Computed values

At the DFT-HSE06 level, CaC₂O₄N₄H₆ (space group P2₁/c, monoclinic) shows a computed Eg^dir of 6.47 eV and a computed band gap with SOC of 6.41 eV.